DFT results

1. amorphous Al56Hf44 oxynitride with 5% N: r2SCAN+rVV10 (remark: a learned potential made the glass) ρ 6.49 g cm⁻³
2. rhombohedral TlHgAsSe in R3m, rhombohedral: r²SCAN mass density 7.661 g cm⁻³, avg. NN distance rNN 2.655 Å, cell parameter a 4.408 Å, lattice parameter c 21.59 Å, mean distance between the thallium site and the 4 closest atoms 2.697 Å
3. a-La₀.₅₈Si₀.₄₂O₁.₄₇N₀.₁₆: a learned potential ρ 4.987 g cm⁻³, total atom concentration 66.843 atoms/nm³, mean cation co-ordination number 5.898
4. orthorhombic Al₅N₄ in Cmc2₁, orthorhombic: r²SCAN mass density 3.11 g cm⁻³, energy above the convex hull of competing phases 119 meV atom⁻¹, atomisation energy per atom 5.46 eV per atom, DOS at EF 0.06 per eV per atom